Calculated properties

| compound | symmetry | method | result |
|---|---|---|---|
| hexagonal YCo3B2 | P6/mmm, No. 191 | GGA-PBEsol | volume of the unit cell (6 atoms) 63.17 Å³ |
| tetragonal ordered W0.5Mo0.5O3 | P4/mmm, No. 123 | MACE-MPA-0 (machine-learned potential) | volume of the unit cell (8 atoms) 114.7 Å³ |